Calculated properties

| formula | space group | case | functional | electronic heat capacity coefficient γ [mJ/(mol K²)] | experiment |
|---|---|---|---|---|---|
| orthorhombic NbV₅ | Cmmm | - | PBEsol+DMFT | 30.816 | - |
| tetragonal PtRhVZn | I4̄m2 | - | PBEsol+DMFT | 13.564 | - |
| cubic ruthenium (Ru) | Pm3̄n | - | PBEsol+DMFT | 4.353 | Ru (P63/mmc): Sommerfeld coefficient = 2.95 mJ/(mol K²) |
| monoclinic Hf₂NbSn₄Ta₃Zr₂ | C2 | - | PBEsol+DMFT | 15.13 | - |
| RuGaO4 | - | (001) film, about 8 Å thick ({101} on the underlying tetragonal axes) | PBEsol+DMFT | 31.980 | - |
| hexagonal AsLaNi | P6₃/mmc | at the lattice parameters of LaNiSb | PBEsol+DMFT | 3.063 | - |
| V4InAlC2 | P-6m2 | - | PBEsol+DMFT | 14.080 | - |
| monoclinic AgCoLa₂ | P2₁/m | - | PBEsol+DMFT | 7.504 | - |
| orthorhombic HfNi₄Si₄Zr | Cmme | m/n superlattice, m = 2, n = 2 | PBEsol+DMFT | 12.38 | - |
| tetragonal SnV(001) slab | I4/mmm | 14.8 Å slab | PBEsol+DMFT | 3.964 | - |
| tetragonal Co₃Ge₂Nb | P4/mmm | - | PBEsol+DMFT | 21.618 | - |
| tetragonal InNbSc | I4mm | - | PBEsol+DMFT | 9.228 | - |